{"formula": "SrAl2Sb2O7", "sg": "R32", "case": "hole trapped by its own lattice distortion", "xc": "r²SCAN", "self-trapping energy [eV]": 0.55, "level energy relative to the VBM (E − E_VBM) [eV]": 1.49, "distortion energy E_dist [eV]": 0.94, "hopping energy barrier E_hop [eV]": 0.16}
{"formula": "a-Ga0.36In0.33Sn0.31O1.66", "xc": "r2SCAN+rVV10", "remark": "a learned potential made the glass", "density ρ [g cm⁻³]": 6.24}